Crystal, Space group, Case, Theory, Workfunction [eV]
orthorhombic PrNiSn2 intermetallic, "Cmcm, No. 63", "(001)-oriented surface, non-spin-polarized", r2SCAN, 4.07
cubic SrCaZnIn intermetallic, "F-43m, No. 216", "(110)-oriented surface, SrCaZnIn termination above SrCaZnIn", r2SCAN, 3.06
orthorhombic AgPSe(100) slab, "Pnma, No. 62", -, r2SCAN+rVV10, 4.53
tetragonal MgIn4Ga4 intermetallic, "I4/mmm, No. 139", "(001)-oriented surface, slab thickness = 7.1 Å", PBEsol, 3.91
IrIn2O6, P42/mnm, "(001) surface, 19.7 Å film", r2SCAN, 4.74
cubic Laves phase MgCu2(110) slab, -, Cu termination above MgCu, r2SCAN, 4.07
orthorhombic Sc2Co2Al intermetallic, "Immm, No. 71", (013)-oriented surface, r2SCAN, 3.60
monoclinic V10Mn intermetallic, "C2/m, No. 12", "(001)-oriented surface, slab thickness = 9.7 Å", r2SCAN, 3.92
hexagonal KPd2Pb intermetallic, "P63/mmc, No. 194", (0001)-oriented surface, r2SCAN, 1.55
orthorhombic CaNiGa2 intermetallic, "Cmcm, No. 63", "(110)-oriented surface, slab thickness = 11.2 Å", HSE06, 4.46
ZrRuAs, P-62m, "(10-10) surface, ending in ZrRuAs over Ru", r2SCAN, 4.24
orthorhombic samarium ruthenium boride (SmRu2B2), "Fddd, No. 70", (101)-oriented surface, r2SCAN, 3.73